Simulation summary

Formula, Symmetry, Functional, Remark, Energy relative to the R3m structure [meV/atom]
ZnCdTe2, No. 122, HSE06, doubtful: it includes the strain energy of another functional's geometry, -14.18